formula; space group; theory; result
NaBrCl3; P1, #1; r2SCAN+rVV10; "hole effective mass along a 0.91 m0; effective mass of holes at 10° to the ac-plane normal 33 m0"
SrCaAsI; R3m, #160; r2SCAN+rVV10; "effective hole mass parallel to the ab plane 1.8 m0; mh* along c 2.8 m0"
C9H18N2O3S; P21, #4; r2SCAN+rVV10; "mh* along b 6.6 m0; effective mass of holes at 23° to the bc-plane normal 8.0 m0; effective mass of holes at an angle of 9° to [10−1] 10 m0"
Rb3Nd2SmO6; C2/m, #12; DFT-r2SCAN; "hole mass 9° off the a-axis 2.4 m0; mh* along b 2.7 m0; mh at 9° to the (001) plane normal 4.7 m0"
K2NiF4-type Rb2NiF4; -; r2SCAN+U; effective hole mass parallel to the ab plane 20 m0
CsAgVBr6; C2, #5; r2SCAN+U+rVV10; "mh* along b 1.6 m0; hole effective mass along a 12 m0"
AgNbO(SeO3)2; Cmcm, #63; r2SCAN+rVV10; "mh* along b 3.6 m0; mh* along c 4.7 m0"
manganese thiogallate; P-42m, #111; DFT-r2SCAN; "effective hole mass parallel to the ab plane 0.81 m0; mh* along c 2.2 m0"
SrCd(SO4)2; P-3; DFT-r2SCAN; "effective hole mass parallel to the ab plane 3.5 m0; mh* along c 2.7 m0"
KBa2P5O15; Pc, #7; DFT-r2SCAN; "mh* along c 21 m0; mh* along b 23 m0"
KAgSn2Cl6; P1, #1; r2SCAN+rVV10; "effective mass of holes at an angle of 16° to [110] 0.92 m0; effective mass of holes at an angle of 15° to [101] 1.2 m0; effective mass of holes at an angle of 9° to [1−1−1] 3.8 m0"
barium thiosilicate; P21/m, #11; r2SCAN+rVV10; "mh* along b 0.33 m0; mh* along c 4.9 m0; effective hole mass mh along the reciprocal axis a* 45 m0"
BaFe4Ti2O11; C2/c, #15; r2SCAN+U; "mh* along b 1.5 m0; hole effective mass along a 3.2 m0"
Cs2UCl6; P-3m1; r2SCAN+U; "effective hole mass parallel to the ab plane 13 m0; mh* along c 20 m0"
C6H15N3O9; P21, #4; r2SCAN+rVV10; "hole effective mass along a 1.1 m0; mh* along b 20 m0"
Li3Fe3O8; C2/m, #12; r2SCAN+U; "mh* along b 1.2 m0; hole mass 13° off the a-axis 1.9 m0; mh at 13° to the (001) plane normal 5.5 m0"
RaSr2Sb2; P-3m1; r2SCAN+rVV10; "effective hole mass parallel to the ab plane 2.3 m0; mh* along c 0.82 m0"
MgZrN2; Pnma; DFT-r2SCAN; "mh* along b 0.22 m0; mh* along c 1.3 m0; hole effective mass along a 1.4 m0"
Pr2Ta2O7Cl2; C2/m, #12; DFT-r2SCAN; "mh* along b 1.2 m0; hole mass 14° off the a-axis 4.4 m0; mh at 14° to the (001) plane normal 14 m0"
Y6NiBr10; P-1, #2; r2SCAN+rVV10; "mh* (10° from b) 0.82 m0; effective mass of holes at 23° to the bc-plane normal 2.1 m0; mh at 8° to the (001) plane normal 6.6 m0"
Li4NdTm3Se8; R-3m, #166; DFT-r2SCAN; "effective hole mass parallel to the ab plane 1.8 m0; mh* along c 0.36 m0"
LiAuBr4; P21/c, #14; r2SCAN+rVV10; "mh* along b 0.77 m0; effective mass of holes at 11° to the bc-plane normal 1.8 m0; hole effective mass mh* at 11° from [001] 4.9 m0"
NaCrGe2Cl8; P-1, #2; r2SCAN+U+rVV10; "effective mass of holes at an angle of 22° to [1−11] 1.9 m0; effective mass of holes at an angle of 21° to [10−1] 2.7 m0; effective mass of holes at an angle of 11° to [111] 7.1 m0"
NaCeCuTe3; Cmcm, #63; r2SCAN+rVV10; "hole effective mass along a 0.59 m0; mh* along c 3.0 m0; mh* along b 12 m0"